DFT results

According to HISS, the (010) surface of LaYS3 [P2_1/m] (t_film = 11.9 Å) has a surface electron affinity of 3.5 eV.
According to r2SCAN+rVV10, AgAuS2 [C2/m] (at 600 K) has a lattice thermal conductivity of 1.6 W/(m K), an isotopically pure lattice thermal conductivity of 1.6 W/(m K), a lattice thermal conductivity in 100 nm grains of 1.4 W/(m K), a lattice thermal diffusivity of 0.78 mm²/s, an isochoric heat capacity of 2.03 MJ/(m³ K) and a heat capacity weighted anharmonic linewidth percent of frequency of 6.0.